Within rVV10, TaVTi2Se8 (P-1) is found to have a cell volume V of 268.2 Å³ and a number of formula units Z of 1.

ordered Cd0.5Mg0.125Zn0.375Te (I-4m2) was studied in PET-OMAD-S+D3(BJ) (machine-learned potential), where its unit-cell volume equals 975.7 Å³ and its number of atoms in the cell equals 32.

V3InC2 (P63/mmc) was studied in HSE06 hybrid DFT, where its volume of the unit cell (12 atoms) equals 138.1 Å³.

Cs4PdTe2Br2 (Cmmm) was studied in r2SCAN+rVV10, where its unit cell volume equals 691.0 Å³, its number of atoms in the cell equals 18 and its volume per atom equals 38.39 Å³.

VTaNbC3 (P-3m1) was studied in HSE06 hybrid DFT, where its volume of the unit cell (12 atoms) equals 123.3 Å³.

La4AlTe3 (P2/c) was studied in r2SCAN+rVV10, where its conventional cell volume equals 541.4 Å³ and its number of atoms in the cell equals 16.

cubic double perovskite Ba2BiTaO6 was studied in r2SCAN meta-GGA, where its volume of the conventional unit cell equals 637.3 Å³, its number of atoms in the cell equals 40 and its volume per atom equals 15.93 Å³.

CaMgNbN3 (C2) was studied in GGA-PBEsol, where its volume of the conventional unit cell equals 330.9 Å³ and its number of formula units Z equals 4.

Cu2GaAlOSe3 (P1) was studied in r2SCAN+D3(BJ)-ATM, where its cell volume equals 146.8 Å³ and its number of formula units Z equals 1.

low cristobalite (SiO2) was studied in PET-MAD-S 1.6 (machine-learned potential), where its cell volume V (Z = 4) equals 172.4 Å³.

K2V3O8 (P4bm) was studied in r2SCAN+U, where its cell volume V (Z = 2) equals 415.7 Å³ and its volume per atom equals 15.99 Å³.

CaC2-type GdC2 was studied in HSEsol, where its unit-cell volume equals 84.60 Å³ and its number of atoms in the cell equals 6.